Calculated properties

## Hf$_{0.7}$La$_{0.23}$Si$_{0.07}$O$_{0.88}$N$_{0.67}$ glass
r2SCAN+rVV10 results
remark: a learned potential made the glass
lattice vibrational entropy at room temperature: 2.60 k_B per atom
zero-point energy (ZPE): 66.1 meV atom⁻¹

## amorphous Ti74Ba26 oxide
r2SCAN+rVV10 results
remark: a learned potential made the glass
lattice vibrational entropy at room temperature: 2.43 k_B per atom
zero-point energy (ZPE): 68.9 meV atom⁻¹

## Si$_{0.18}$B$_{0.18}$C$_{0.64}$ glass (2.051 g/cc)
r2SCAN+rVV10 results
remark: a learned potential made the glass
lattice vibrational entropy at room temperature: 1.094 k_B per atom
zero-point energy (ZPE): 128 meV atom⁻¹

## amorphous Si oxynitride with 45% N
r2SCAN+rVV10 results
remark: a learned potential made the glass
lattice vibrational entropy at room temperature: 1.38 k_B per atom
zero-point energy (ZPE): 108 meV atom⁻¹

## SiO$_2$-K$_2$O-B$_2$O$_3$-Li$_2$O glass (18.5 mol% K$_2$O, 10.6 mol% B$_2$O$_3$ and 3.3 mol% Li$_2$O, balance SiO$_2$)
r2SCAN+rVV10 results
remark: a learned potential made the glass; the cells have voids
lattice vibrational entropy at room temperature: 2.16 k_B per atom
zero-point energy (ZPE): 95.1 meV atom⁻¹

## amorphous Al46Ta38Hf16 oxide
r2SCAN+rVV10 results
remark: a learned potential made the glass
lattice vibrational entropy at room temperature: 2.08 k_B per atom
zero-point energy (ZPE): 79.1 meV atom⁻¹

## glassy W$_{71}$Mg$_{29}$
DFT-r2SCAN results
remark: a learned potential made the glass; the alloy has partly unmixed; some cells are partly ordered
lattice vibrational entropy at room temperature: 4.23 k_B per atom
zero-point energy (ZPE): 30.1 meV atom⁻¹

## amorphous Si73H27 at 1.958 g/cm³
r2SCAN+rVV10 results
remark: a learned potential made the glass
lattice vibrational entropy at room temperature: 2.06 k_B per atom
zero-point energy (ZPE): 98.6 meV atom⁻¹

## amorphous Sn80Si12Al8 oxide
r2SCAN+rVV10 results
remark: a learned potential made the glass
lattice vibrational entropy at room temperature: 2.20 k_B per atom
zero-point energy (ZPE): 74.7 meV atom⁻¹

## SnO$_2$-GeO$_2$-In$_2$O$_3$-ZnO glass (16.9 mol% GeO$_2$, 11.6 mol% ZnO and 5.8 mol% In$_2$O$_3$, balance SnO$_2$)
r2SCAN+rVV10 results
remark: a learned potential made the glass
lattice vibrational entropy at room temperature: 2.39 k_B per atom
zero-point energy (ZPE): 69.0 meV atom⁻¹

## glassy Co$_{68}$Nb$_{18}$Fe$_{14}$
DFT-r2SCAN results
remark: a learned potential made the glass; some cells are partly ordered
lattice vibrational entropy at room temperature: 3.64 k_B per atom
zero-point energy (ZPE): 35.3 meV atom⁻¹

## Al$_{0.6}$Si$_{0.4}$O$_{0.68}$N$_{0.68}$ glass
r2SCAN+rVV10 results
remark: a learned potential made the glass
lattice vibrational entropy at room temperature: 1.42 k_B per atom
zero-point energy (ZPE): 99.9 meV atom⁻¹

## Zr$_{0.51}$Si$_{0.35}$Hf$_{0.14}$O$_2$ glass
r2SCAN+rVV10 results
remark: a learned potential made the glass
lattice vibrational entropy at room temperature: 2.09 k_B per atom
zero-point energy (ZPE): 80.5 meV atom⁻¹

## Nb$_2$O$_5$-TiO$_2$-PbO glass (30.1 mol% TiO$_2$ and 19.5 mol% PbO, balance Nb$_2$O$_5$)
r2SCAN+rVV10 results
remark: a learned potential made the glass
lattice vibrational entropy at room temperature: 2.45 k_B per atom
zero-point energy (ZPE): 69.6 meV atom⁻¹

## In$_2$O$_3$-SnO$_2$-SiO$_2$ glass (37 mol% In$_2$O$_3$ and 8.2 mol% SiO$_2$, balance SnO$_2$)
r2SCAN+rVV10 results
remark: a learned potential made the glass
lattice vibrational entropy at room temperature: 2.50 k_B per atom
zero-point energy (ZPE): 66.7 meV atom⁻¹

## amorphous Hf37La31Al25Si7 oxide
r2SCAN+rVV10 results
remark: a learned potential made the glass
lattice vibrational entropy at room temperature: 2.42 k_B per atom
zero-point energy (ZPE): 70.4 meV atom⁻¹